Computed values

amorphous Si4O5N2, Hf on Si's site, mean over sites | HSE06 hybrid DFT (remark: this method missed its lab check in oxides; a learned potential made the glass; HSE06 spreads holes too much in silica) | vertical level above valence band (charge -1 to 0): 3.10 eV | vertical level below conduction band (charge -1 to 0): 2.43 eV